Y8Si11 [Imm2], dilute P solute | r2SCAN (remark: it replaces Si) | heat of solution at saturation: 1.23 eV | change of volume: 2.4 Å³ per solute atom
LiCdBO3 [P-6] | r2SCAN | electron Frohlich coupling: 1.87 | electron polaron binding: 128 meV | electron polaron mass: 0.70 m_e | hole Frohlich coupling: 3.89 | hole polaron binding: 271 meV | hole polaron mass: 5.1 m_e
ordered Hf0.25Ti0.75 [P6_3/mmc] | r2SCAN (remark: metallic, and in good metals electrons carry most of the heat) | bulk over shear modulus: 2.14 | longitudinal sound speed: 5.08 km/s | transverse sound speed: 2.72 km/s | mean sound speed: 3.04 km/s | Debye temperature: 342 K | minimum lattice thermal conductivity: 0.83 W/(m K)
TiCdSO6 [P312] | PBEsol | static permittivity: 27.9
Ir3Co3Nb2 [Pmmm] | r2SCAN | electrons per atom (filled shells, Nb 4d): 4.2 | band centre from the Fermi level (filled shells, Nb 4d): -3.52 eV | electrons per atom (filled shells, Co 3d): 7.8 | band centre from the Fermi level (filled shells, Co 3d): -2.19 eV | electrons per atom (filled shells, Ir 5d): 7.9 | band centre from the Fermi level (filled shells, Ir 5d): -3.55 eV
Hf2TiSe6 [R-3], -3% biaxial strain in the (0001) plane | r2SCAN+rVV10 | computed band gap: 0.00 eV
zirconium (0001) deposited on Ge2As2Te5 (0001) | r2SCAN+rVV10 (remark: this method failed a lab check: work of separation) | work of separation: 2.17 J/m²
BiAg3Sb2S6 [P-1] | r2SCAN shifted to the HSE06 gap | computed onset above band gap: 0.18 eV | onset of direct absorption at 10 per μm: 2.57 eV | direct absorption at 589 nm: 0.98 per μm | efficiency of an ideal solar cell 0.5 μm thick by direct absorption: 19.1 %